Calculated properties

Ti5TaSn2 (I4/mmm) / r2SCAN / unscreened plasma energy of the conduction electrons 2.95 eV / lowest plasmon energy 17.35 eV / percentage of solar radiation absorbed by an opaque slab 45 % / visible transmittance T_vis at a film thickness of 10 nm 20 % / width of the energy range where the principal components of Re ε differ in sign 0.00 eV / mean imaginary part of the interband dielectric function from 800 to 2500 nm 35
hexagonal Nb₃SnS₆ (P6₃/mcm) / r2SCAN / unscreened plasma energy of the conduction electrons 2.24 eV / minimum unscreened plasma energy over polarizations 0.55 eV / lowest plasmon energy 20.33 eV / percentage of solar radiation absorbed by an opaque slab 66 % / visible transmittance T_vis at a film thickness of 10 nm 39 % / width of the energy range where the principal components of Re ε differ in sign 0.18 eV
rhombohedral Zn₉Pd₂Sc (R3̄m) / r2SCAN / unscreened plasma energy of the conduction electrons 3.38 eV / minimum unscreened plasma energy over polarizations 2.63 eV / lowest plasmon energy 13.04 eV / localized surface plasmon resonance quality factor −ε_1/ε_2 at 633 nm 0.08 / percentage of solar radiation absorbed by an opaque slab 38 % / visible transmittance T_vis at a film thickness of 10 nm 20 %
orthorhombic In₂Zr (Cmmm) / r2SCAN / unscreened plasma energy of the conduction electrons 3.78 eV / minimum unscreened plasma energy over polarizations 3.04 eV / lowest plasmon energy 13.54 eV / percentage of solar radiation absorbed by an opaque slab 44 % / visible transmittance T_vis at a film thickness of 10 nm 19 % / width of the energy range where the principal components of Re ε differ in sign 0.00 eV
tetragonal ordered TiIn₀.₅Ga₀.₅ (P4/mmm) / r2SCAN / unscreened plasma energy of the conduction electrons 4.54 eV / minimum unscreened plasma energy over polarizations 3.90 eV / lowest plasmon energy 14.52 eV / percentage of solar radiation absorbed by an opaque slab 48 % / visible transmittance T_vis at a film thickness of 10 nm 27 % / width of the energy range where the principal components of Re ε differ in sign 0.00 eV
Lu6FeSb2 (P-62m) / r2SCAN / unscreened plasma energy of the conduction electrons 1.98 eV / minimum unscreened plasma energy over polarizations 1.90 eV / lowest plasmon energy 14.87 eV / percentage of solar radiation absorbed by an opaque slab 51 % / visible transmittance T_vis at a film thickness of 10 nm 35 % / width of the energy range where the principal components of Re ε differ in sign 0.00 eV
tetragonal Rh₅WMg₄ (P4/mmm) / r2SCAN / unscreened plasma energy of the conduction electrons 5.13 eV / minimum unscreened plasma energy over polarizations 3.65 eV / lowest plasmon energy 14.36 eV / localized surface plasmon resonance quality factor −ε_1/ε_2 at 633 nm 0.37 / percentage of solar radiation absorbed by an opaque slab 36 % / visible transmittance T_vis at a film thickness of 10 nm 28 %
orthorhombic SnSbAs (Imm2) / r²SCAN+rVV10 / unscreened plasma energy of the conduction electrons 6.70 eV / minimum unscreened plasma energy over polarizations 2.24 eV / lowest plasmon energy 15.77 eV / localized surface plasmon resonance quality factor −ε_1/ε_2 at 633 nm 0.51 / percentage of solar radiation absorbed by an opaque slab 28 % / visible transmittance T_vis at a film thickness of 10 nm 16 %
monoclinic KGe₂Cl₆ (C2/m) / r²SCAN+rVV10 / unscreened plasma energy of the conduction electrons 3.04 eV / minimum unscreened plasma energy over polarizations 0.06 eV / lowest plasmon energy 2.85 eV / interband transition threshold 4.40 eV / energy width of the transparent range above the plasmon 1.56 eV / percentage of solar radiation absorbed by an opaque slab 66 %
RuIr (Pmma) / r2SCAN / unscreened plasma energy of the conduction electrons 8.36 eV / minimum unscreened plasma energy over polarizations 8.05 eV / percentage of solar radiation absorbed by an opaque slab 28 % / visible transmittance T_vis at a film thickness of 10 nm 8 % / width of the energy range where the principal components of Re ε differ in sign 0.00 eV / mean imaginary part of the interband dielectric function from 800 to 2500 nm 43
LaNi4Au (F-43m) / r2SCAN / unscreened plasma energy of the conduction electrons 2.98 eV / lowest plasmon energy 11.79 eV / localized surface plasmon resonance quality factor −ε_1/ε_2 at 633 nm 0.26 / percentage of solar radiation absorbed by an opaque slab 40 % / visible transmittance T_vis at a film thickness of 10 nm 21 % / mean imaginary part of the interband dielectric function from 800 to 2500 nm 40
tetragonal RuEuGe (P4/nmm) / r2SCAN / unscreened plasma energy of the conduction electrons 1.93 eV / minimum unscreened plasma energy over polarizations 1.71 eV / lowest plasmon energy 14.42 eV / percentage of solar radiation absorbed by an opaque slab 51 % / visible transmittance T_vis at a film thickness of 10 nm 33 % / width of the energy range where the principal components of Re ε differ in sign 0.00 eV